TaHSe₂ [R3m, No. 160]
functional: HSE06
calculated E_g (direct): 2.63 eV
calculated SOC-corrected band gap: 2.16 eV
calculated spin-orbit-corrected direct band-gap energy: 2.54 eV

Cu₂ZnSiSe₃S [Cm, No. 8]
functional: r²SCANh
calculated E_g (direct): 1.71 eV
calculated SOC-corrected band gap: 1.68 eV
volumetric mass density: 5.02 g/cc
energy relative to the most stable decomposition products: 11 meV per atom

MnGeO3 [Pmma]
functional: HSE06
calculated E_g (direct): 2.78 eV

Fr2LiIr(CN)6 [Fm-3m]
functional: HSE06
calculated E_g (direct): 6.81 eV
calculated SOC-corrected band gap: 6.18 eV
calculated spin-orbit-corrected direct band-gap energy: 6.54 eV